{"compound": "CoAuGe2 (cobalt gold germanide)", "space_group": "R-3m, no. 166", "method": "DFT-r2SCAN", "unit cell volume (hexagonal axes) [Å³]": 193.0, "number of formula units Z": 3}
{"compound": "Th-Os-Ga compound Th2OsGa", "space_group": "Fm-3m, no. 225", "method": "DFT-r2SCAN", "unit cell volume [Å³]": 379.2, "number of atoms in the cell": 16}
{"compound": "SrTiO3", "space_group": "R3m", "method": "PET-OMat-S+D3(BJ) (machine-learned potential)", "unit cell volume (hexagonal axes) [Å³]": 180.6, "number of formula units Z": 3}
{"compound": "Sc2GaF9 (scandium gallium fluoride)", "space_group": "P-3m1, no. 164", "method": "DFT-PBEsol", "remark": "doubtful: two programs disagree under PBEsol", "unit cell volume [Å³]": 183.9, "number of atoms in the cell": 12}